Calculated properties

Compound & Space group & Case & Theory & Frequency below which heat is carried (50%) [cm-1] & Frequency below which heat is carried (90%) [cm-1] \\
\hline
Sr$_4$AsPBr$_2$ & P2/m, monoclinic & absolute temperature 600 K & r²SCAN+rVV10 & 50 & 123 \\
AuSbO$_3$ & C2/m, monoclinic & absolute temperature 600 K & r2SCAN & 50 & 185 \\
monoclinic CrI$_3$ & - & absolute temperature 300 K & r²SCAN+U+rVV10 & 33 & 83 \\
Ca$_5$P$_8$ & C2/m, monoclinic & absolute temperature 300 K & r2SCAN & 72 & 181 \\